Task: estimate the DFT-r2SCAN result for orthorhombic Ho3FeB7 (Cmcm).
Answer: P(EF) in % without 4f magnetic moments -8